First-principles data

When InBNAs (R3m) is calculated with DFT-PBEsol, the formation energy is -0.13 eV per atom.
When Ti$_3$NbN$_4$ (titanium niobium nitride) (Pm-3m) is calculated with DFT-PBE, the formation energy is -1.55 eV per atom.
When Sc5Re2C7 (Cmmm) is calculated with r2SCAN+rVV10, the formation energy is -0.63 eV per atom.
When SrCd$_4$ intermetallic (Imma) is calculated with DFT (r2SCAN), the formation energy is -0.21 eV per atom.
We ran DFT (r2SCAN) on LaIrGa$_2$ intermetallic (Cmcm) and found that its formation energy is -0.79 eV per atom.
When Li$_4$ICl$_3$ (Pm-3m) is calculated with DFT-PBEsol, the formation energy is -1.69 eV per atom.
When Ca$_3$PtAu$_4$ intermetallic (P-6) is calculated with DFT (r2SCAN), the formation energy is -0.83 eV per atom.
When BaH$_2$SI$_2$ (Pnma) is calculated with DFT (r2SCAN), the formation energy is -1.14 eV per atom.